HSEsol gives CaAl2Si2-type BaMg2As2 a net magnetic moment of 0.00 μB/formula unit.

r2SCAN gives Sc2AgSi2 in P4/mbm a total magnetic moment of 0.00 μB/formula unit.

r2SCAN predicts that Ti3VMn2C in Fd-3m has a net magnetic moment per formula unit of 2.23 μB.

r2SCAN gives PrAsSe in P4/nmm (remark: 4f moments left out) a net moment per formula unit of 0.00 μB.

r2SCAN predicts that intermetallic HoAu4 in I4/m (remark: 4f moments left out) has a total spin moment of 0.00 μB/formula unit.

r2SCAN predicts that gallium titanium nitride (GaTiN) in Cmcm has a net moment of 0.00 μB per formula unit.

r2SCAN predicts that intermetallic V4WFe5 in P4/mmm has a magnetic moment of 5.51 μB/formula unit.

r2SCAN+rVV10 gives Cs3LiMgSe2I2 in I-4m2 a total spin moment of 0.00 μB per formula unit.

HSEsol gives β-tungsten oxide (W10O29) a net moment of 0.00 μB per formula unit.

r2SCAN+rVV10 predicts that zinc-blende ZnSe in F-43m has a magnetic moment of 0.00 μB/formula unit.

r2SCAN predicts that NaAg3Ge2O6 in P1 has a total spin moment of 0.00 μB/formula unit.

r2SCAN+U+rVV10 gives nickel chloride (NiCl3) in P312 a magnetic moment per formula unit of 0.33 μB.

r2SCAN predicts that ZrCoGaAl4 in I4mm has a net magnetic moment of 0.00 μB per formula unit.

HSE06 gives GaSbO4 in Cmmm a total spin moment of 0.00 μB/formula unit.

r2SCAN+rVV10 gives Ba7InSb2O2 in I4/mmm a total magnetic moment per formula unit of 0.00 μB.

vdW-DF-cx predicts that GeSb3Se6 in R3 has a total spin moment of 0.00 μB/formula unit.

HSE06 gives bismuth manganese iron oxide (Bi2MnFeO6) in P1 a net moment of 1.0 μB/formula unit.

revPBE predicts that manganese palladium nickel germanide (MnPdNiGe) in F-43m (remark: another spin order may be lower) has a magnetic moment of 4.05 μB per formula unit.

PBE predicts that CsCl-type RuAl has a magnetic moment of 0.00 μB/formula unit.

r2SCAN gives intermetallic LiMgNi2Al3 in I4mm a total spin moment of 0.00 μB per formula unit.

r2SCAN predicts that MnFe5Co6 in Immm has a total spin moment of 28.72 μB per formula unit.

r2SCAN+rVV10 gives intermetallic FeNi7 in Fm-3m a total magnetic moment per formula unit of 8.18 μB.

HSE06 predicts that Re4Fe2CoNi3 in P4mm (remark: another spin order may be lower) has a net moment per formula unit of 8.02 μB.

r2SCAN gives AlSiP in P3m1 a magnetic moment of 0.00 μB/formula unit.